According to r2SCAN+U, a (010) slab of NiB4O7 (No. 63) (top layer O, then 2 B (out of B2O4), Ni, 4 O (out of B2O4) and 2 O, from the bulk band edges) has a surface electron affinity of 3.11 eV.
According to r2SCAN+rVV10, the mercury beryllium telluride HgBeTe2 (No. 26) has a ratio of bulk modulus to shear modulus of 2.18, a longitudinal speed of sound of 3.44 km s⁻¹, a shear-wave speed cs of 1.83 km s⁻¹, an average elastic wave velocity vm of 2.05 km s⁻¹, a ΘD of 201 K and a minimum lattice thermal conductivity of 0.43 W m-1 K-1.
At the r2SCAN+rVV10 level, C4H10Cl4HfSe2 (No. 4) shows a Vzz(Hf) of -13.0 ×10²¹ V/m², an EFG asymmetry parameter η at the Hf site of 0.93, a magnitude of the Hf quadrupole coupling constant of 1056 MHz and a position of the highest-frequency peak in the hafnium NQR spectrum of 206 MHz.
At the r2SCAN+rVV10 with HSE06 band edges level, Zr_{Tb} in rubidium terbium scandium telluride Rb2TbScTe4 (No. 10) shows a zero-phonon transition energy for hole capture by the q = 0 defect of 1.17 eV, a Franck-Condon shift dFC for capture of a hole by a center of charge 0 of 0.25 eV, an average phonon energy ⟨ħω⟩ for hole trapping at a defect of charge 0 of 20 meV, a lower bound on the Huang–Rhys factor S for hole capture in charge state 0 of 12.7, a classical NMP hole-capture barrier (initial charge state 0) of 0.85 eV and a luminescence band maximum for radiative capture of a hole by the defect with charge 0 of 0.92 eV.